Computed values

Compound	Symmetry	System	Theory	Result
Cr5 K1 S8(91-1) surface	C2/m, No. 12	top layer Cr5 K1 S8, then Cr5 K1 S8	r2SCAN	outer atoms move out from slab middle (K) 1.20 Å
Tl2MnF5·H2O(010) surface	Cmcm, No. 63	top layer 2 F, then 2 Tl	r2SCAN+U+rVV10	outer atoms move out from slab middle (F) -0.08 Å
TmCoSn	Pnma	(100) surface, ending in Tm over Co	r2SCAN	outer atoms move out from slab middle (Tm) -0.27 Å
strontium stannate (SrSnO3)	Imma, No. 74	(121) slab, top layer 2 O, then O	r2SCAN	outer atoms move out from slab middle (O) -0.15 Å
Ir2 S4 Zn1(111) surface	Fd-3m, No. 227	top layer half a layer of Ir, then Zn	r2SCAN	outer atoms move out from slab middle (Ir) -0.19 Å
Mg1 Se4 Tm2(110) surface	Fd-3m, No. 227	top layer half a layer of Tm, then Se	r2SCAN+rVV10	outer atoms move out from slab middle (Tm) -0.29 Å
moganite (silica)	-	(001) slab, top layer O, then Si	r2SCAN	outer atoms move out from slab middle (O) -0.09 Å
Pt1 Y3(001) surface	Pnma, No. 62	top layer Pt, then Y	r2SCAN	outer atoms move out from slab middle (Pt) -0.71 Å
B2 C1 Y1(010) surface	Pbam, No. 55	top layer B, then B and C	r2SCAN	outer atoms move out from slab middle (B) -0.32 Å
Rh2B	Pnma	(112) surface, ending in B over B and Rh	r2SCAN	outer atoms move out from slab middle (B) -0.46 Å